A15 V3Ir; r²SCAN; mean linear thermal expansion at 300 K 6.1 ppm/K; mean linear thermal expansion from 300 to 1000 K 6.6 ppm/K; fully quasi harmonic thermal expansion at 300 K 6.2 ppm/K; mean Gruneisen parameter at 300 K 1.62; thermal pressure at 300 K 4.6 MPa/K; zero point swelling 0.32 % of volume